With r2SCAN, we obtain for CaAg8Zn4 in I4/mmm, No. 139 a density of states at the Fermi level of 0.33 per eV per atom.

Calculations on K6Na3GaP4 in P63/mmc with HSE06 yield a calculated minimum direct band gap of 1.74 eV and a calculated band gap with SOC of 1.71 eV.